When a vacant hafnium site paired with a fluorine substitutional on oxygen in HfZrO4 (hafnium zirconium oxide) (space group Pc, #7) (an ordered alloy) is calculated with hybrid DFT (HSE06) (remark: F_O–v_Hf(+1) can rearrange into a lower defect; the host may rearrange around F_O–v_Hf(+1); the host may rearrange around F_O–v_Hf(0); F_O–v_Hf can rearrange into a lower defect), the transition level above valence band (+1/0) is 1.14 eV and the transition level below conduction band (+1/0) is 4.45 eV.
We ran DFT (r2SCAN) on orthorhombic intermetallic Ba2IrCu (space group Amm2, #38) and found that its states at the Fermi level per eV per atom of its element (Ba 5d) is 0.19, its states at the Fermi level per eV per atom of its element (Ir 5d) is 0.28 and its states at the Fermi level per eV per atom of its element (Cu 3d) is 0.099.
When trigonal intermetallic Y3ZnGa2 (space group P-3m1, #164) is calculated with DFT (r2SCAN), the shear modulus is 41.3 GPa, the Young's modulus is 104 GPa, the Poisson ratio is 0.25, the density is 5.77 g/cm³, the hydrostatic bulk modulus is 70.0 GPa and the universal anisotropy index is 1.1.
We ran DFT (r2SCAN) on a small electron polaron in monoclinic GaAl2P3 (gallium aluminum phosphide) (space group Cc, #9) (remark: no self-trapped carrier was found) and found that its trapping energy is 0.00 eV.
When N on Se's site in Mg3Se2S (space group Cc) (site 4a at 0.38 0.25 0.63, in the growth that favours it most) is calculated with r2SCAN+rVV10 with HSE06 band edges, the formation energy with Fermi level at valence band top (charge +2) is 3.06 eV, the formation energy with Fermi level at valence band top (charge +1) is 3.01 eV, the formation energy with Fermi level at valence band top (charge 0) is 2.56 eV and the formation energy with Fermi level at valence band top (charge -1) is 3.48 eV.
When Ho2PdGe6 (space group Amm2) is calculated with DFT (r2SCAN), the width of hyperbolic range is 0.00 eV and the mean interband ε2 from 800 to 2500 nm is 44.
When orthorhombic ZnSn2O5 (zinc tin oxide) (space group Cmcm, #63) is calculated with DFT (r2SCAN), the mean Bader charge (Zn) is 1.39 e, the mean Bader charge (Sn) is 2.58 e and the mean Bader charge (O) is -1.31 e.
We ran Boltzmann equation in r2SCAN+rVV10 on chalcopyrite BeSiAs2 (space group I-42d, #122) and found that its share of the lattice thermal conductivity that is tunnelling between modes at 300 K by the Boltzmann equation in r2SCAN is 0.34 %, its ratio of the best direction's lattice thermal conductivity to the worst's at 300 K by the Boltzmann equation in r2SCAN is 1.02, its lattice thermal conductivity in its worst direction at 300 K by the Boltzmann equation in r2SCAN is 126.28 W/(m K), its mean width of the phonons, as a share of their frequency, at 300 K by the Boltzmann equation in r2SCAN is 0.20 % and its mean lattice thermal conductivity at 300 K by the Boltzmann equation in r2SCAN is 127.09 W/(m K).